Calculated properties

According to r2SCAN+rVV10, amorphous Zn<sub>0.65</sub>Ga<sub>0.35</sub>O<sub>1.18</sub> (remark: a learned potential made the glass) has a mass density (ρ) of 5.35 g/cc.

According to r²SCAN, AlSi (space group Cmmm) has a calculated density of 2.58 g/cc, a decomposition energy (negative if stable) of 100 meV/atom, a cohesive energy E<sub>c</sub> of 4.03 eV atom⁻¹ and an electronic DOS g(E<sub>F</sub>) of 0.27 per eV per atom.

According to r²SCAN, Be3Al2C3 (space group P3m1) has a calculated density of 2.75 g/cc, a decomposition energy (negative if stable) of 56 meV/atom and a cohesive energy E<sub>c</sub> of 5.38 eV atom⁻¹.

At the r2SCAN+rVV10 level, amorphous Hf<sub>0.59</sub>Y<sub>0.31</sub>Ta<sub>0.1</sub>O<sub>1.9</sub> (remark: a learned potential made the glass) shows a mass density (ρ) of 8.12 g/cc.

At the PBEsol level, orthorhombic CdSnZn<sub>2</sub>Te<sub>4</sub> (space group Fmm2, no. 42) shows a calculated density of 5.442 g/cc and a nearest-neighbor distance averaged over all atoms of 2.727 Å.

At the PBEsol level, rhombohedral CaScSe<sub>2</sub> (space group R-3m, no. 166) shows a calculated density of 4.59 g/cc, a decomposition energy (negative if stable) of 43 meV/atom and an electronic DOS g(E<sub>F</sub>) of 0.45 per eV per atom.

According to r2SCAN+rVV10, monoclinic BiSc<sub>3</sub>Te<sub>6</sub> (space group Pm, no. 6) has a calculated density of 5.78 g/cc, a decomposition energy (negative if stable) of 14 meV/atom and a cohesive energy E<sub>c</sub> of 4.16 eV atom⁻¹.

At the r²SCAN level, trigonal BaSrCu<sub>2</sub>P<sub>2</sub> (space group P-3m1, no. 164) shows a calculated density of 5.214 g/cc, a nearest-neighbor distance averaged over all atoms of 2.683 Å, a unit cell dimension a of 4.145 Å, a lattice constant c of 8.863 Å and a mean distance between the copper site and the 3 closest atoms of 2.393 Å.

According to r²SCAN, orthorhombic TaNbAsBi (space group Pmm2, no. 25) has a calculated density of 11.45 g/cc, a nearest-neighbor distance averaged over all atoms of 2.705 Å, a unit cell dimension a of 3.602 Å, a cell parameter along the b axis of 3.613 Å, a lattice constant c of 12.43 Å and a mean distance between the bismuth site and the 6 closest atoms of 2.838 Å.

According to r2SCAN+rVV10, amorphous Hf61Nb39 oxide (remark: a learned potential made the glass) has a mass density (ρ) of 7.20 g/cc.

According to r2SCAN+rVV10, Zr2Te3F2 (space group P21) has a calculated density of 5.67 g/cc, a decomposition energy (negative if stable) of 42 meV/atom, a cohesive energy E<sub>c</sub> of 5.13 eV atom⁻¹ and an electronic DOS g(E<sub>F</sub>) of 0.13 per eV per atom.

According to r2SCAN+rVV10, amorphous La59Hf41 oxide (remark: a learned potential made the glass) has a mass density (ρ) of 7.40 g/cc.

According to r²SCAN, rhombohedral La<sub>2</sub>Ga<sub>2</sub>Sb (space group R-3m, no. 166) has a calculated density of 6.33 g/cc, a decomposition energy (negative if stable) of 50 meV/atom, a cohesive energy E<sub>c</sub> of 4.27 eV atom⁻¹ and an electronic DOS g(E<sub>F</sub>) of 0.44 per eV per atom.

According to r²SCAN, Zr20Cd7Ga5N12 (space group P3m1) has a calculated density of 7.27 g/cc, a decomposition energy (negative if stable) of 91 meV/atom, a cohesive energy E<sub>c</sub> of 5.57 eV atom⁻¹ and an electronic DOS g(E<sub>F</sub>) of 0.47 per eV per atom.

At the r²SCAN level, cubic YCu<sub>4</sub>Al (space group F-43m, no. 216) shows a calculated density of 6.98 g/cc, a decomposition energy (negative if stable) of 46 meV/atom, a cohesive energy E<sub>c</sub> of 4.17 eV atom⁻¹ and an electronic DOS g(E<sub>F</sub>) of 0.07 per eV per atom.

At the r²SCAN level, TaIr8 (space group I4/mmm) shows a calculated density of 21.84 g/cc, a decomposition energy (negative if stable) of 57 meV/atom, a cohesive energy E<sub>c</sub> of 7.49 eV atom⁻¹ and an electronic DOS g(E<sub>F</sub>) of 0.75 per eV per atom.

At the r2SCAN+rVV10 level, GaSiO3 (space group P-31m) shows a calculated density of 4.26 g/cc, a decomposition energy (negative if stable) of 45 meV/atom and a cohesive energy E<sub>c</sub> of 5.75 eV atom⁻¹.

At the r2SCAN+rVV10 level, Ga19P7Se13 (space group Cm) shows a calculated density of 4.78 g/cc and a cohesive energy E<sub>c</sub> of 3.61 eV atom⁻¹.

At the r2SCAN+rVV10 level, Ca3MgSe4 (space group Pm-3m) shows a calculated density of 3.89 g/cc, a decomposition energy (negative if stable) of 45 meV/atom and a cohesive energy E<sub>c</sub> of 4.48 eV atom⁻¹.

At the r2SCAN+U level, orthorhombic MgW<sub>2</sub>O<sub>6</sub> (space group Pbcn, no. 60) shows a calculated density of 8.05 g/cc and a decomposition energy (negative if stable) of 30 meV/atom.

According to r2SCAN+rVV10, trigonal Cu<sub>2</sub>Pd<sub>3</sub>Te<sub>4</sub> (space group P-3m1, no. 164) has a calculated density of 8.57 g/cc, a decomposition energy (negative if stable) of 24 meV/atom, a cohesive energy E<sub>c</sub> of 3.77 eV atom⁻¹ and an electronic DOS g(E<sub>F</sub>) of 0.38 per eV per atom.

According to r2SCAN+rVV10, orthorhombic KCu<sub>4</sub>Au<sub>4</sub> (space group Cmmm, no. 65) has a calculated density of 11.04 g/cc, a decomposition energy (negative if stable) of 107 meV/atom, a cohesive energy E<sub>c</sub> of 3.66 eV atom⁻¹ and an electronic DOS g(E<sub>F</sub>) of 0.30 per eV per atom.

At the r2SCAN+rVV10 level, amorphous Al<sub>0.45</sub>Mg<sub>0.29</sub>Hf<sub>0.14</sub>Si<sub>0.12</sub>O<sub>1.48</sub> (remark: a learned potential made the glass) shows a mass density (ρ) of 4.163 g/cc, a tensile modulus of 132.267 GPa, a cation coordination number (mean) of 4.780, an average bond length d<sub>avg</sub> of 1.905 Å and a formation energy per atom of -3.205 eV atom⁻¹.

According to r²SCAN, orthorhombic NbCrMn (space group Imma, no. 74) has a calculated density of 7.94 g/cc.